{"compound": "CsCO2N6", "space_group": "P21/c", "method": "DFT-r2SCAN", "cell volume (40 atoms) [Å³]": 629.6, "volume per atom [Å³]": 15.74}